CaCo4In6 (space group I-42m, No. 121) was studied in r²SCAN, where its volume per atom equals 19.8 A^3/atom.